First-principles data

Q: What does DFT-r2SCAN give for tetragonal In2 S1 Se2 [#109]?
A: The cell volume V (Z = 4) is 681.0 Å³ and the volume per atom is 34.05 Å³.

Q: What does r²SCAN+D3(BJ) give for monoclinic As1 Hf2 Mg2 P3 [#6]?
A: The cell volume V is 150.7 Å³ and the number of formula units Z is 1.

Q: What does HSE06+D3 give for orthorhombic Mo3 S5 Se1 [#33]?
A: The unit cell volume is 613.1 Å³ and the number of atoms in the cell is 36.

Q: What does GFN1-xTB (tight binding) give for CuAu-ordered Ga₂PAs?
A: The unit cell volume is 92.62 Å³ and the number of atoms in the cell is 4.

Task: estimate the DFT-r2SCAN result for Ti3TeS4 [R-3m].
Answer: cell volume V (hexagonal axes) 3850 Å³ and number of atoms in the cell 192

Task: estimate the DFT (LDA) result for cubic Au1 N1 Sc3 [#221].
Answer: cell volume V (5 atoms) 79.72 Å³

Q: What does r²SCAN+U+rVV10 give for monoclinic Ba1 Cl6 Co2 [#15]?
A: The volume of the unit cell (36 atoms) is 987.5 Å³.

Task: estimate the DFT (LDA) result for Li2InPb [Fm-3m].
Answer: volume of the conventional unit cell (Z = 4) 310.0 Å³